Computed values

formula  space group  case  functional  Debye temperature from elastic constants [K]
NbRuMo4  Cmmm  -  HSE06 hybrid DFT  455.9
tetragonal AgAsLi$_2$Se$_4$  No. 121  -  r2SCAN meta-GGA  185.0
orthorhombic hafnium titanium boride HfTi$_2$B$_4$  No. 71  -  r2SCAN meta-GGA  828.1
monoclinic magnesium vanadium oxide Mg$_5$VO$_6$  No. 12  -  DFT (PBEsol)  855.1
hexagonal ordered Na$_{0.5}$Li$_{0.5}$BC  No. 187  periodic 2/2 multilayer  DFT (PBEsol)  1137
monoclinic strontium molybdenum oxide Sr$_3$MoO$_6$  No. 12  -  DFT (PBEsol)  355.7
orthorhombic calcium palladium phosphide CaPdP  No. 26  -  PET-OMat-S (machine-learned potential)  347.3
monoclinic AlInNSb  No. 11  -  DFT (PBEsol)  243.4
monoclinic La$_3$NOSe$_2$  No. 12  -  SevenNet-0 (machine-learned potential)  222.6
tetragonal AgAsIn$_2$S$_2$  No. 119  -  SOGGA11  212.4
monoclinic OP$_2$Zr$_2$  No. 12  -  DFT (PBEsol)  428.6
Hg3Zn3S4Te2  Cm  -  DFT (PBEsol)  199.7
orthorhombic Au$_2$Ti intermetallic  No. 63  -  EAM (force field)  173.4
hexagonal strontium nickel phosphide SrNiP  No. 187  -  DFT (PBEsol)  366.5
orthorhombic indium gallium arsenide In$_5$GaAs$_6$  No. 21  -  PET-MAD-S 1.6 (machine-learned potential)  244.1